{"formula": "La6InAl", "sg": "P4/mmm", "xc": "DFT-r2SCAN", "absolute value of the nuclear quadrupole coupling constant of aluminum [MHz]": 0.730, "highest pure quadrupole resonance frequency of aluminum [MHz]": 0.219}
{"formula": "ScCeGe", "sg": "No. 139", "xc": "DFT-r2SCAN", "absolute value of the nuclear quadrupole coupling constant of germanium [MHz]": 4.41, "highest pure quadrupole resonance frequency of germanium [MHz]": 0.735}